{"compound": "Rb2HgZn2Se4", "space_group": "C2/m", "method": "r2SCAN+rVV10", "formation energy [eV per atom]": -0.92}
{"compound": "thallium tantalum sulfide TlTaS₃", "space_group": "Pnma, No. 62", "method": "r2SCANh", "formation energy [eV per atom]": -0.98}
{"compound": "Pb3ZnS3Te", "space_group": "Pm", "method": "r2SCAN", "formation energy [eV per atom]": -0.55}
{"compound": "praseodymium gadolinium aluminum oxide Pr₃GdAl₄O₁₂", "space_group": "R32, No. 155", "method": "r2SCAN", "formation energy [eV per atom]": -3.55}
{"compound": "AlCoRhNi intermetallic", "space_group": "Pmmm, No. 47", "method": "SevenNet-0 (machine-learned potential)", "formation energy [eV per atom]": -0.41}
{"compound": "Mn3PtNi4", "space_group": "I4/mmm", "method": "SevenNet-0 (machine-learned potential)", "remark": "doubtful: it relaxed to a cell whose proportions differ from the given one's by over 8%", "formation energy [eV per atom]": -0.12}
{"compound": "Ga₂Al₂N₂PAs", "space_group": "Fmm2, No. 42", "method": "WC", "formation energy [eV per atom]": -0.52}
{"compound": "AuScS2", "space_group": "R-3m", "method": "r2SCAN+rVV10", "formation energy [eV per atom]": -1.37}
{"compound": "cerium copper selenide CeCuSe₂", "space_group": "P2₁/c, No. 14", "method": "r2SCAN", "formation energy [eV per atom]": -1.48}
{"compound": "niobium silver carbide Nb₂AgC", "space_group": "R3̄m, No. 166", "method": "r2SCAN", "formation energy [eV per atom]": -0.30}
{"compound": "Rh3CuAl4", "space_group": "P4/mmm", "method": "SCAN", "remark": "doubtful: it includes the strain energy of another functional's geometry", "formation energy [eV per atom]": -1.07}
{"compound": "zinc chromium fluoride ZnCrF₅", "space_group": "C2/c, No. 15", "method": "r2SCAN+U", "formation energy [eV per atom]": -2.80}